## layered hexagonal MgMoN2, Al replacing Mg
HSE06 hybrid DFT results
remark: further charges may be stable
donor level (+/0) above E_v: 1.20 eV
donor level (+/0) below E_c: 0.04 eV

## MoO12Se3Y2 (P-1), Nb replacing Mo
HSE06 hybrid DFT results
transition level (+/-) above E_v: 1.34 eV
transition level (+/-) below E_c: 2.84 eV

## BaCuS3Sc (Cmcm), Cu vacancy defect
r2SCAN with HSE06 band edges results
acceptor level (0/-) above E_v: 0.03 eV
acceptor level (0/-) below E_c: 1.74 eV

## zinc antimonite (P42/mbc), N replacing O, site 8g at 0.18 0.68 0.25
r2SCAN with HSE06 band edges results
triple donor level (3+/2+) above E_v: 0.33 eV
triple donor level (3+/2+) below E_c: 3.30 eV
acceptor level (0/-) above E_v: 1.27 eV
acceptor level (0/-) below E_c: 2.35 eV

## AsIn4P3 (Amm2), P vacancy defect, site 4d at 0 0.25 0.62
DD-RSH-CAM results
transition level (3+/+) above E_v: 0.05 eV
transition level (3+/+) below E_c: 1.09 eV
transition level (+/-) above E_v: 0.93 eV
transition level (+/-) below E_c: 0.21 eV

## Dy2S4Zn (Pnma), Zn-on-S antisite defect, site 8d at 0.17 0.52 0.25
DD-RSH-CAM results
remark: further charges may be stable; 4f levels left out
transition level (4+/2+) above E_v: 1.76 eV
transition level (4+/2+) below E_c: 2.09 eV
transition level (2+/0) above E_v: 2.92 eV
transition level (2+/0) below E_c: 0.93 eV
acceptor level (0/-) above E_v: 3.62 eV
acceptor level (0/-) below E_c: 0.23 eV

## lapieite (CuNiS3Sb), Sb self-interstitial
HSE06 hybrid DFT results
remark: further charges may be stable
donor level (+/0) above E_v: 0.58 eV
donor level (+/0) below E_c: 0.84 eV

## Rb6InP3S14 (C2/c), interstitial H
HSE06 hybrid DFT results
remark: further charges may be stable
transition level (+/-) above E_v: 1.90 eV
transition level (+/-) below E_c: 1.16 eV

## LaO9V3 (P21/m), O self-interstitial
HSE06 hybrid DFT results
remark: further charges may be stable
transition level (2+/0) above E_v: 1.19 eV
transition level (2+/0) below E_c: 3.01 eV
transition level (0/2-) above E_v: 3.17 eV
transition level (0/2-) below E_c: 1.03 eV

## amorphous SiO2, interstitial Fe, mean over sites
HSE06 hybrid DFT results
remark: this method failed its lab check; a learned potential made the glass; HSE06 spreads holes too much in silica
double donor level (2+/+) above E_v: 3.14 eV
double donor level (2+/+) below E_c: 4.35 eV
donor level (+/0) above E_v: 4.65 eV
donor level (+/0) below E_c: 2.84 eV

## Y4Si2O7S3 (I41/amd), Si vacancy
r2SCAN with HSE06 band edges results
remark: further charges may be stable
transition level (0/2-) above E_v: 0.77 eV
transition level (0/2-) below E_c: 2.76 eV
transition level (2-/4-) above E_v: 1.62 eV
transition level (2-/4-) below E_c: 1.91 eV

## CuAlSnSe4 (I-4), Sn on Cu's site
r2SCAN+rVV10 with HSE06 band edges results
remark: further charges may be stable
triple donor level (3+/2+) above E_v: 0.21 eV
triple donor level (3+/2+) below E_c: 1.38 eV
double donor level (2+/+) above E_v: 0.41 eV
double donor level (2+/+) below E_c: 1.18 eV
donor level (+/0) above E_v: 1.56 eV
donor level (+/0) below E_c: 0.02 eV

## SeTeZn2 (Cm), Te-on-Zn antisite defect, site 2a at 0.24 0 0.75
DD-RSH-CAM results
double donor level (2+/+) above E_v: 0.37 eV
double donor level (2+/+) below E_c: 2.22 eV
donor level (+/0) above E_v: 0.91 eV
donor level (+/0) below E_c: 1.68 eV
acceptor level (0/-) above E_v: 1.80 eV
acceptor level (0/-) below E_c: 0.79 eV

## SrCa3O4 (Pm-3m), Li on Sr's site
DD-RSH-CAM results
remark: further charges may be stable
acceptor level (0/-) above E_v: 1.87 eV
acceptor level (0/-) below E_c: 4.90 eV

## amorphous AlN, F replacing N, mean over sites
r2SCAN meta-GGA results
remark: the same calculation in HSE06 failed its lab check in oxides; a learned potential made the glass
double donor level (2+/+) above E_v: 1.83 eV
donor level (+/0) above E_v: 1.67 eV
transition level (2+/0) above E_v: 1.75 eV

## ZnGa4As4S (R3m), N on S's site
HSE06 hybrid DFT results
acceptor level (0/-) above E_v: 0.04 eV
acceptor level (0/-) below E_c: 1.39 eV

## chalcopyrite silver aluminum sulfide, Cl replacing S
HSE06 hybrid DFT results
remark: further charges may be stable
transition level (+/-) above E_v: 3.04 eV
transition level (+/-) below E_c: 0.11 eV

## hexagonal lanthanum oxide, Ta replacing La
r2SCAN with HSE06 band edges results
remark: further charges may be stable
double donor level (2+/+) above E_v: 4.24 eV
double donor level (2+/+) below E_c: 1.05 eV
donor level (+/0) above E_v: 4.32 eV
donor level (+/0) below E_c: 0.97 eV
transition level (0/2-) above E_v: 4.60 eV
transition level (0/2-) below E_c: 0.68 eV

## CaGa2O4 (P21/c), interstitial H
DD-RSH-CAM results
transition level (+/-) above E_v: 5.58 eV
transition level (+/-) below E_c: 1.23 eV

## IrSbAs (P21/c), Sn on As's site
HSE06 hybrid DFT results
acceptor level (0/-) above E_v: 0.00 eV
acceptor level (0/-) below E_c: 1.27 eV

## O8Sn3Ti (Immm), O self-interstitial
HSE06 hybrid DFT results
remark: further charges may be stable
transition level (0/2-) above E_v: 2.76 eV
transition level (0/2-) below E_c: 1.02 eV

## sinoite (disilicon dinitride oxide), vacancy-C pair (Vac_O–C_N)
PBE0 results
double donor level (2+/+) above E_v: 0.97 eV
donor level (+/0) above E_v: 2.29 eV
acceptor level (0/-) above E_v: 3.07 eV
double acceptor level (-/2-) above E_v: 6.82 eV

## zirconia (P42/nmc), Pd replacing Zr
HSE06 hybrid DFT results
transition level (3-/4-) above E_v: 4.33 eV
transition level (3-/4-) below E_c: 1.38 eV

## CsSe3TbZn (Cmcm), Mg replacing Tb
HSE06 hybrid DFT results
remark: further charges may be stable; 4f levels left out
transition level (+/-) above E_v: 0.54 eV
transition level (+/-) below E_c: 2.45 eV

## FSTb (P4/nmm), vanadium replacing Tb
r2SCAN with HSE06 band edges results
remark: 4f levels left out
double donor level (2+/+) above E_v: 0.12 eV
double donor level (2+/+) below E_c: 2.06 eV
donor level (+/0) above E_v: 0.55 eV
donor level (+/0) below E_c: 1.63 eV
acceptor level (0/-) above E_v: 1.42 eV
acceptor level (0/-) below E_c: 0.75 eV

## CdZnSe2 (P3m1), Se on Cd's site
HSE06 hybrid DFT results
double donor level (2+/+) above E_v: 0.29 eV
double donor level (2+/+) below E_c: 1.47 eV
donor level (+/0) above E_v: 0.53 eV
donor level (+/0) below E_c: 1.23 eV
transition level (0/2-) above E_v: 1.48 eV
transition level (0/2-) below E_c: 0.28 eV

## C10H10Na2O8S2 (P21/c), H vacancy, site 4e at 0.32 0.24 0.87
HSE06 hybrid DFT results
acceptor level (0/-) above E_v: 3.31 eV
acceptor level (0/-) below E_c: 0.43 eV

## O6Sc3Y (Ia-3), Zr replacing Y
HSE06 hybrid DFT results
donor level (+/0) above E_v: 5.06 eV
donor level (+/0) below E_c: 0.37 eV
acceptor level (0/-) above E_v: 5.16 eV
acceptor level (0/-) below E_c: 0.27 eV

## double perovskite La2MgO6Pt, N replacing O, site 4e at 0.26 0.71 0.04
HSE06 hybrid DFT results
donor level (+/0) above E_v: 0.91 eV
donor level (+/0) below E_c: 2.99 eV
acceptor level (0/-) above E_v: 1.68 eV
acceptor level (0/-) below E_c: 2.22 eV

## As2MgO8Zn2 (P21/c), N replacing O, site 4e at 0.21 0.57 0.14
HSE06 hybrid DFT results
remark: further charges may be stable
acceptor level (0/-) above E_v: 2.77 eV
acceptor level (0/-) below E_c: 2.12 eV

## BeMgP4Si2 (I-4), P vacancy defect
HSE06 hybrid DFT results
remark: further charges may be stable
transition level (3+/+) above E_v: 0.05 eV
transition level (3+/+) below E_c: 1.92 eV
donor level (+/0) above E_v: 0.90 eV
donor level (+/0) below E_c: 1.08 eV
acceptor level (0/-) above E_v: 1.38 eV
acceptor level (0/-) below E_c: 0.59 eV

## Nb2PS10 (P21212), As replacing S, site 4c at 0.17 0.11 0.6
HSE06 hybrid DFT results
donor level (+/0) above E_v: 0.12 eV
donor level (+/0) below E_c: 2.23 eV
acceptor level (0/-) above E_v: 1.21 eV
acceptor level (0/-) below E_c: 1.15 eV